Simulation summary

Formula  Space group  Theory  Magnetic moment per formula unit [μB]
Bi3 Ga5 O12  Pm  DFT-r2SCAN  0.00